Simulation summary

vdW-DF-C09 gives AuPdSn (space group P4/nmm, no. 129) a unit cell volume (Z = 2) of 112.5 Å³ and a volume per atom of 18.75 Å³.
LDA+SOC gives Au$_{2}$CdI$_{4}$ (space group I-42m, no. 121) a unit cell volume of 461.6 Å³ and a number of atoms in the cell of 14.
rev-vdW-DF2 predicts that GePBr (space group C2, no. 5) has a unit cell volume of 333.0 Å³ and a number of formula units Z of 4.
r²SCAN predicts that HgScAu (space group Cmcm, no. 63) has a unit cell volume (Z = 4) of 237.5 Å³ and a volume per atom of 19.79 Å³.
r²SCAN+rVV10 predicts that CsKAgLaCl6 (space group F-43m) has a unit cell volume (Z = 4) of 1272 Å³.
GGA-PBEsol predicts that Ga$_{3}$Al$_{2}$P$_{4}$Bi (space group R3m, no. 160) has a unit cell volume (hexagonal axes) of 664.6 Å³ and a number of atoms in the cell of 30.
GGA-PBEsol gives Yb$_{2}$AgAuIn$_{4}$ (space group Amm2, no. 38) a unit cell volume (16 atoms) of 363.4 Å³.
CHGNet 0.3.0 (machine-learned potential) predicts that ZrTaSi2O7 (space group C2) has a unit cell volume (22 atoms) of 267.2 Å³.
HSE06 gives PbZrO$_{3}$ (space group Amm2, no. 38) a unit cell volume (Z = 2) of 146.0 Å³.
r²SCAN+U gives CuFeIrO$_{6}$ (space group P-31c, no. 163) a unit cell volume (Z = 2) of 184.3 Å³.
r²SCAN predicts that Hf$_{2}$TiSi$_{2}$ (space group P4/mbm, no. 127) has a unit cell volume (Z = 2) of 171.7 Å³.
GGA-PBEsol gives Mo$_{4}$CoNi$_{3}$Si$_{4}$ (space group Pm, no. 6) a unit cell volume (Z = 1) of 149.0 Å³.